First-principles data

When Mg5RhPd4 in P4/mmm, no. 123 is calculated with r2SCAN, the interband ε2 (3 eV) is 7.6 and the interband ε2 (5 eV) is 4.5. We ran r2SCAN on Ca2RhZn3Ge4 in P-4m2, no. 115 and found that its interband ε2 (0.5 eV) is 73, its interband ε2 (0.75 eV) is 35, its interband ε2 (1 eV) is 35, its interband ε2 (1.25 eV) is 25, its interband ε2 (1.5 eV) is 16 and its interband ε2 (2 eV) is 12. When Sc6Te2S in C2/m, no. 12 is calculated with r2SCAN, the interband ε2 (0.5 eV) is 50, the interband ε2 (0.75 eV) is 35, the interband ε2 (1 eV) is 25, the interband ε2 (1.25 eV) is 21, the interband ε2 (1.5 eV) is 18 and the interband ε2 (2 eV) is 14. When Hf2Rh4Pd2B in I4/mmm is calculated with r2SCAN, the interband ε2 (3 eV) is 23 and the interband ε2 (5 eV) is 10. We ran r2SCAN on Ba4Cd3Tl in I4/mmm, no. 139 and found that its interband ε2 (3 eV) is 3.3 and its interband ε2 (5 eV) is 2.4. We ran r2SCAN on MgZrAuZn in F-43m, no. 216 and found that its interband ε2 (0.5 eV) is 3.7, its interband ε2 (0.75 eV) is 14, its interband ε2 (1 eV) is 29, its interband ε2 (1.25 eV) is 35, its interband ε2 (1.5 eV) is 24 and its interband ε2 (2 eV) is 15. When GdPt in Pnma is calculated with r2SCAN, the interband ε2 (0.5 eV) is 44, the interband ε2 (0.75 eV) is 35, the interband ε2 (1 eV) is 33, the interband ε2 (1.25 eV) is 26, the interband ε2 (1.5 eV) is 14 and the interband ε2 (2 eV) is 14. When La6CoIr2Pt in R3, no. 146 is calculated with r2SCAN, the interband ε2 (0.5 eV) is 48, the interband ε2 (0.75 eV) is 38, the interband ε2 (1 eV) is 35, the interband ε2 (1.25 eV) is 26, the interband ε2 (1.5 eV) is 24 and the interband ε2 (2 eV) is 15. We ran r2SCAN on Pd5Cu4Ga in P4/mmm, no. 123 and found that its interband ε2 (3 eV) is 9.2 and its interband ε2 (5 eV) is 5.0. When PtSn4 in Ccce is calculated with r2SCAN, the interband ε2 (3 eV) is 19 and the interband ε2 (5 eV) is 6.1. When Cu4Au5Ga in P4/mmm, no. 123 is calculated with r2SCAN, the interband ε2 (0.5 eV) is 85, the interband ε2 (0.75 eV) is 30, the interband ε2 (1 eV) is 13, the interband ε2 (1.25 eV) is 8.7, the interband ε2 (1.5 eV) is 7.0 and the interband ε2 (2 eV) is 5.7. We ran r2SCAN on Ta3GeB in Cmcm, no. 63 and found that its interband ε2 (0.5 eV) is 56, its interband ε2 (0.75 eV) is 44, its interband ε2 (1 eV) is 38, its interband ε2 (1.25 eV) is 35, its interband ε2 (1.5 eV) is 30 and its interband ε2 (2 eV) is 20. We ran r2SCAN on Ta4ZnSiC2 in P-6m2 and found that its interband ε2 (0.5 eV) is 69, its interband ε2 (0.75 eV) is 52, its interband ε2 (1 eV) is 45, its interband ε2 (1.25 eV) is 35, its interband ε2 (1.5 eV) is 29 and its interband ε2 (2 eV) is 19. We ran r2SCAN on Sr2Pd3Si2 in C2/m, no. 12 and found that its interband ε2 (0.5 eV) is 32, its interband ε2 (0.75 eV) is 38, its interband ε2 (1 eV) is 28, its interband ε2 (1.25 eV) is 26, its interband ε2 (1.5 eV) is 21 and its interband ε2 (2 eV) is 10. When Ca3Pt4Si4 in Immm, no. 71 is calculated with r2SCAN, the interband ε2 (0.5 eV) is 78, the interband ε2 (0.75 eV) is 54, the interband ε2 (1 eV) is 34, the interband ε2 (1.25 eV) is 24, the interband ε2 (1.5 eV) is 18 and the interband ε2 (2 eV) is 10. We ran r2SCAN on ScNi4Cu8 in I4/mmm, no. 139 and found that its interband ε2 (3 eV) is 12 and its interband ε2 (5 eV) is 6.0. We ran r2SCAN on lanthanum trialuminide (LaAl3) in Cmcm, no. 63 and found that its interband ε2 (3 eV) is 17 and its interband ε2 (5 eV) is 7.5. When TiTaNbMo in Imm2 is calculated with r2SCAN, the interband ε2 (3 eV) is 18 and the interband ε2 (5 eV) is 17. We ran r2SCAN on YbCu in Pnma, no. 62 and found that its interband ε2 (3 eV) is 5.8 and its interband ε2 (5 eV) is 3.6. We ran r2SCAN on Ti2V3Ru in P63/mmc and found that its interband ε2 (0.5 eV) is 65, its interband ε2 (0.75 eV) is 55, its interband ε2 (1 eV) is 60, its interband ε2 (1.25 eV) is 66, its interband ε2 (1.5 eV) is 51 and its interband ε2 (2 eV) is 25. We ran r2SCAN on Sc6Sb5As in C2/m, no. 12 and found that its interband ε2 (0.5 eV) is 4.4, its interband ε2 (0.75 eV) is 3.6, its interband ε2 (1 eV) is 14, its interband ε2 (1.25 eV) is 17, its interband ε2 (1.5 eV) is 17 and its interband ε2 (2 eV) is 15. We ran r2SCAN on UB2C in R-3m, no. 166 and found that its interband ε2 (0.5 eV) is 40, its interband ε2 (0.75 eV) is 42, its interband ε2 (1 eV) is 32, its interband ε2 (1.25 eV) is 24, its interband ε2 (1.5 eV) is 22 and its interband ε2 (2 eV) is 16. We ran r2SCAN on YRu4P12 in Im-3 and found that its interband ε2 (0.5 eV) is 9.4, its interband ε2 (0.75 eV) is 13, its interband ε2 (1 eV) is 5.3, its interband ε2 (1.25 eV) is 4.9, its interband ε2 (1.5 eV) is 4.4 and its interband ε2 (2 eV) is 12. We ran r2SCAN on Zr4GaC2Sb in P-6m2, no. 187 and found that its interband ε2 (0.5 eV) is 67, its interband ε2 (0.75 eV) is 47, its interband ε2 (1 eV) is 37, its interband ε2 (1.25 eV) is 26, its interband ε2 (1.5 eV) is 21 and its interband ε2 (2 eV) is 15.